First-principles data

Au3PSr6 in P21/c / r2SCAN meta-GGA / unit cell volume 708.8 Å³ / number of formula units Z 2 / volume per atom 35.44 Å³
ordered In0.4Al0.6P0.8As0.2 in R3m / BLYP / unit cell volume (hexagonal axes) 750.1 Å³ / number of atoms in the cell 30